DFT results

Calculations on KCaPuCl6 (P-31c) with r2SCAN+rVV10 yield a volume of the conventional unit cell (18 atoms) of 562.0 Å³.

With r2SCAN+rVV10, we obtain for C4H3NO3 (P21/c) a unit cell volume (44 atoms) of 416.2 Å³ and a volume per atom of 9.460 Å³.

Calculations on 6H-Ba4O9Ta2 (P63/m) with r²SCAN yield a volume of the conventional unit cell of 532.4 Å³, a number of atoms in the cell of 30 and a volume per atom of 17.75 Å³.

Calculations on alpha-Ga2O3 (R-3c) with GFN1-xTB (tight binding) yield a conventional cell volume (hexagonal axes) of 312.7 Å³ and a number of formula units Z of 6.

Calculations on Hf5Sn3 (P63/mcm) with BLYP yield a unit cell volume (16 atoms) of 368.5 Å³ and a volume per atom of 23.03 Å³.

Calculations on GeSiTa2Zr2 (P4mm) with optB88-vdW yield a cell volume of 109.2 Å³, a number of formula units Z of 1 and a volume per atom of 18.20 Å³.

Calculations on orthorhombic-I O2Ti with r²SCAN yield a volume of the conventional unit cell (Z = 8) of 221.8 Å³.

Calculations on La2CoO4 (P42/ncm) with r²SCAN yield a unit-cell volume of 386.4 Å³ and a number of formula units Z of 4.

With r2SCAN+rVV10, we obtain for BaSrPtO3 (C2/m) a volume of the conventional unit cell (Z = 4) of 389.0 Å³ and a volume per atom of 16.21 Å³.

With GGA-PBEsol, we obtain for InGaAl2Sb4 (Amm2) a volume of the conventional unit cell (16 atoms) of 486.2 Å³.

Calculations on Ba2NbO6Yb (Fm-3m) with r²SCAN yield a conventional cell volume (40 atoms) of 592.8 Å³.

With r2SCAN+U, we obtain for Mo2O11V2 (P1) a unit cell volume (Z = 1) of 200.4 Å³.